{"compound": "Mg₃Ta₆O₁₁", "space_group": "P-3m1, #164", "method": "r2SCAN meta-GGA", "principal component of the electric field gradient at the tantalum site [×10²¹ V/m²]": -30.4, "asymmetry parameter of the electric field gradient at Ta": 0.18, "size of the Ta NMR quadrupolar coupling CQ [MHz]": 2332, "maximum tantalum nuclear quadrupole resonance (NQR) frequency [MHz]": 498}
{"compound": "La₃AgO₆", "space_group": "P2/m, #10", "method": "r2SCAN meta-GGA", "principal component of the electric field gradient at the silver site [×10²¹ V/m²]": 1.53, "asymmetry parameter of the electric field gradient at Ag": 0.18}
{"compound": "V₂WIr₃", "space_group": "P4/mmm, #123", "method": "r2SCAN meta-GGA", "principal component of the electric field gradient at the vanadium site [×10²¹ V/m²]": 1.38, "asymmetry parameter of the electric field gradient at V": 0.00, "size of the V NMR quadrupolar coupling CQ [MHz]": 1.74, "maximum vanadium nuclear quadrupole resonance (NQR) frequency [MHz]": 0.372, "principal component of the electric field gradient at the tungsten site [×10²¹ V/m²]": 4.08, "asymmetry parameter of the electric field gradient at W": 0.00}
{"compound": "Y₂Ag₂Zn₃", "space_group": "C2/m, #12", "method": "r2SCAN meta-GGA", "principal component of the electric field gradient at the yttrium site [×10²¹ V/m²]": 2.07, "asymmetry parameter of the electric field gradient at Y": 0.02, "principal component of the electric field gradient at the silver site [×10²¹ V/m²]": 7.28, "asymmetry parameter of the electric field gradient at Ag": 0.66}
{"compound": "Ni₂PtGe", "space_group": "P4/mmm, #123", "method": "r2SCAN meta-GGA", "principal component of the electric field gradient at the nickel site [×10²¹ V/m²]": -4.09, "asymmetry parameter of the electric field gradient at Ni": 0.29, "size of the Ni NMR quadrupolar coupling CQ [MHz]": 16.0, "maximum nickel nuclear quadrupole resonance (NQR) frequency [MHz]": 8.11}
{"compound": "Mn₄CuAlC₂", "space_group": "P-6m2, #187", "method": "r2SCAN meta-GGA", "principal component of the electric field gradient at the copper site [×10²¹ V/m²]": -5.24, "asymmetry parameter of the electric field gradient at Cu": 0.00, "size of the Cu NMR quadrupolar coupling CQ [MHz]": 27.9, "maximum copper nuclear quadrupole resonance (NQR) frequency [MHz]": 13.9, "principal component of the electric field gradient at the aluminum site [×10²¹ V/m²]": -2.55, "asymmetry parameter of the electric field gradient at Al": 0.00}
{"compound": "NbW4Cr", "space_group": "P4/mmm", "method": "r2SCAN meta-GGA", "principal component of the electric field gradient at the niobium site [×10²¹ V/m²]": 3.30, "asymmetry parameter of the electric field gradient at Nb": 0.00, "size of the Nb NMR quadrupolar coupling CQ [MHz]": 25.5, "maximum niobium nuclear quadrupole resonance (NQR) frequency [MHz]": 4.26, "principal component of the electric field gradient at the chromium site [×10²¹ V/m²]": -1.63, "asymmetry parameter of the electric field gradient at Cr": 0.00}
{"compound": "CaCu₅", "space_group": "R32, #155", "method": "r2SCAN meta-GGA", "principal component of the electric field gradient at the calcium site [×10²¹ V/m²]": 0.53, "asymmetry parameter of the electric field gradient at Ca": 0.00, "size of the Ca NMR quadrupolar coupling CQ [MHz]": 0.518, "maximum calcium nuclear quadrupole resonance (NQR) frequency [MHz]": 0.111}